| compound | space group | case | theory | result |
|---|---|---|---|---|
| omega-phase Al$_{7}$Cu$_{2}$Fe | - | Al 2p, reference: aluminium, in space group 225 | r2SCAN | binding energy from the Fermi level 72.50 eV; binding energy shift -0.20 eV; initial state part of the shift -0.40 eV; screening part of the shift 0.20 eV |
| Ni$_{2}$BaP$_{2}$ | I4/mmm, no. 139 | Ba 3d5/2 | HSE06 | binding energy from the Fermi level 775.61 eV |
| CrB-type YSi | - | Y 3d5/2 | HSE06 | binding energy from the Fermi level 154.69 eV |
| SnAg$_{2}$Ba | R-3m, no. 166 | Sn 3d5/2 | HSE06 | binding energy from the Fermi level 482.18 eV |
| B2 AlNi | Pm-3m, no. 221 | Ni 2p3/2 | HSE06 | binding energy from the Fermi level 850.78 eV |
| In$_{4}$Pt$_{2}$Y$_{5}$ | Pbam, no. 55 | Pt 4f, reference: platinum, in space group 225 | r2SCAN | binding energy from the Fermi level 71.92 eV; binding energy shift 0.85 eV; initial state part of the shift 0.10 eV; screening part of the shift 0.75 eV |
| Nb3Ir | Pm-3n | Ir 4f7/2 core level | HSE06 | binding energy from the Fermi level 59.98 eV |
| VNb$_{3}$Sr$_{4}$O$_{12}$ | Im-3m, no. 229 | Nb 3d5/2 | r²SCAN+U | binding energy from the Fermi level 205.24 eV |
| W2C | P-31m | W 4f core level, reference: tungsten, in space group 229 | r2SCAN | binding energy from the Fermi level 31.71 eV; binding energy shift 0.31 eV; initial state part of the shift 0.51 eV; screening part of the shift -0.21 eV |
| antiperovskite AlTi$_{3}$N | - | Ti 2p, reference: titanium, in space group 194 | r2SCAN | binding energy from the Fermi level 453.92 eV; binding energy shift 0.12 eV; initial state part of the shift 0.19 eV; screening part of the shift -0.07 eV |
| Al$_{3}$Ni$_{4}$Sc$_{2}$ | Cmce, no. 64 | Sc 2p, reference: scandium, in space group 194 | r2SCAN | binding energy from the Fermi level 398.66 eV; binding energy shift 0.36 eV; initial state part of the shift 0.10 eV; screening part of the shift 0.26 eV |
| Hf$_{5}$Si$_{3}$ | P6$_{3}$/mcm, no. 193 | Hf 4f, reference: hafnium, in space group 194 | r2SCAN | binding energy from the Fermi level 14.04 eV; binding energy shift -0.16 eV; initial state part of the shift -0.25 eV; screening part of the shift 0.09 eV |